Calculated properties

Formula  Space group  Theory  Result
FeSiP3O11  R-3c  r2SCAN+U  mean Bader charge (Fe) 2.11 e; mean Bader charge (Si) 3.37 e; mean Bader charge (P) 3.90 e; mean Bader charge (O) -1.56 e
O$_{3}$PdSe  Pnma  DFT (r2SCAN)  mean Bader charge (Pd) 0.99 e; mean Bader charge (Se) 2.07 e; mean Bader charge (O) -1.02 e
GeIrTi  Pnma  DFT (r2SCAN)  mean Bader charge (Ti) 1.49 e; mean Bader charge (Ir) -1.33 e; mean Bader charge (Ge) -0.16 e
LiRbB2Br8  R-3, #148  r2SCAN+rVV10  mean Bader charge (Rb) 0.87 e; mean Bader charge (Li) 0.92 e; mean Bader charge (B) 1.51 e; mean Bader charge (Br) -0.60 e
La$_{5}$NSe$_{4}$  I4/mmm  r2SCAN+rVV10  mean Bader charge (La) 1.54 e; mean Bader charge (N) -1.85 e; mean Bader charge (Se) -1.47 e
P$_{2}$Se  C2/m  r2SCAN+rVV10  mean Bader charge (P) 0.12 e; mean Bader charge (Se) -0.25 e
NiRh$_{6}$Zn  C2/m  DFT (r2SCAN)  mean Bader charge (Ni) 0.26 e; mean Bader charge (Rh) -0.13 e; mean Bader charge (Zn) 0.50 e
C$_{16}$H$_{17}$ClN$_{2}$O$_{3}$  P$\bar{1}$  r2SCAN+rVV10  mean Bader charge (C) 0.26 e; mean Bader charge (H) 0.14 e; mean Bader charge (O) -1.26 e; mean Bader charge (N) -1.30 e; mean Bader charge (Cl) -0.25 e
Y6Ni2Cu  Immm  DFT (r2SCAN)  mean Bader charge (Y) 1.04 e; mean Bader charge (Ni) -1.97 e; mean Bader charge (Cu) -2.30 e
InPdRhZn  F$\bar{4}$3m  DFT (r2SCAN)  mean Bader charge (Rh) -0.64 e; mean Bader charge (Pd) -0.53 e; mean Bader charge (Zn) 0.45 e; mean Bader charge (In) 0.71 e
Ba$_{2}$Pt$_{3}$Zn$_{5}$  Ibam  DFT (r2SCAN)  mean Bader charge (Ba) 1.29 e; mean Bader charge (Pt) -1.16 e; mean Bader charge (Zn) 0.18 e
Cl$_{2}$F$_{6}$Rb$_{3}$W  P$\bar{3}$m1  r2SCAN+U  mean Bader charge (Rb) 0.89 e; mean Bader charge (W) 3.19 e; mean Bader charge (Cl) -0.84 e; mean Bader charge (F) -0.70 e
Co$_{4}$CuNiS$_{8}$  F$\bar{4}$3m  DFT (r2SCAN)  mean Bader charge (Cu) 0.60 e; mean Bader charge (Ni) 0.62 e; mean Bader charge (Co) 0.78 e; mean Bader charge (S) -0.54 e
YMnW2O8  P1  r2SCAN+U  mean Bader charge (Y) 2.32 e; mean Bader charge (Mn) 1.56 e; mean Bader charge (W) 3.00 e; mean Bader charge (O) -1.23 e
MoSe$_{6}$Te$_{2}$W$_{3}$  P$\bar{6}$m2  r2SCAN+rVV10  mean Bader charge (W) 1.01 e; mean Bader charge (Mo) 1.08 e; mean Bader charge (Te) -0.32 e; mean Bader charge (Se) -0.58 e
Hf$_{3}$ScZr$_{6}$  C2/m  DFT (r2SCAN)  mean Bader charge (Sc) 1.24 e; mean Bader charge (Hf) -0.55 e; mean Bader charge (Zr) 0.07 e